Crystal & Symmetry & Method & Mean distance from the Br site to its first shell of neighbours [Å] \\
\hline
AlBrS & P2$_{1}$/m, no. 11 & r²SCAN+D3(BJ) & 2.235 \\